Calculated properties

infinite-layer CuO2Sr was studied in PBEsol+DMFT, where its electronic specific-heat coefficient γ equals 2.708 mJ/(mol K²).
Within PBEsol+DMFT, TiNbO4 (titanium niobium oxide) (C2/m, no. 12) is found to have an electronic specific-heat coefficient γ of 6.414 mJ/(mol K²).
Within PBEsol+DMFT, HfRu3B (hafnium ruthenium boride) (Pm-3m, no. 221) is found to have an electronic specific-heat coefficient γ of 5.745 mJ/(mol K²).
intermetallic SrZrPd2 (P4/mmm, no. 123) was studied in PBEsol+DMFT, where its electronic specific-heat coefficient γ equals 6.312 mJ/(mol K²).
intermetallic Mo2Ru3Ni (P-6m2, no. 187) (strained +6.75% in shear between [11-20] and [1-100]) was studied in PBEsol+DMFT, where its electronic specific-heat coefficient γ equals 20.802 mJ/(mol K²).
Within PBEsol+DMFT, DyFe4Si2 (dysprosium iron silicide) (P4_2/mnm, no. 136) is found to have an electronic specific-heat coefficient γ of 58.660 mJ/(mol K²).
intermetallic Ba2RhPdSn4 (Amm2, no. 38) (P = 3 GPa) was studied in PBEsol+DMFT, where its electronic specific-heat coefficient γ equals 8.624 mJ/(mol K²).
intermetallic Ru2RhAl3 (Cmmm, no. 65) was studied in PBEsol+DMFT, where its electronic specific-heat coefficient γ equals 9.936 mJ/(mol K²).
intermetallic MgRhZn(001) (I4/mmm, no. 139) (6.8 Å thick film) was studied in PBEsol+DMFT, where its electronic specific-heat coefficient γ equals 2.430 mJ/(mol K²).
intermetallic Zr2CrAu (Fm-3m, no. 225) (in the Zr2MoAu lattice) was studied in PBEsol+DMFT, where its electronic specific-heat coefficient γ equals 27.988 mJ/(mol K²).
YV2O6 (yttrium vanadium oxide) (P-31m, no. 162) was studied in PBEsol+DMFT, where its electronic specific-heat coefficient γ equals 67.266 mJ/(mol K²).
Within PBEsol+DMFT, V2S5 (vanadium sulfide) (C2/c, no. 15) (in the Ta2S5 lattice) is found to have an electronic specific-heat coefficient γ of 2.709 mJ/(mol K²).
intermetallic Ta3VW2(110) (P4/mmm, no. 123) (4.5 Å thick film) was studied in PBEsol+DMFT, where its electronic specific-heat coefficient γ equals 15.996 mJ/(mol K²).
The (0001) surface of Pd3NiSb8 (palladium nickel antimonide) (R-3, no. 148) (3.7 Å thick film) was studied in PBEsol+DMFT, where its electronic specific-heat coefficient γ equals 8.93 mJ/(mol K²).
The (100) surface of SrRh2Sn2 (I4/mmm) (8.8 Å film) was studied in PBEsol+DMFT, where its electronic specific-heat coefficient γ equals 7.915 mJ/(mol K²).
intermetallic VSn2 (P6_422, no. 181) was studied in PBEsol+DMFT, where its electronic specific-heat coefficient γ equals 16.257 mJ/(mol K²).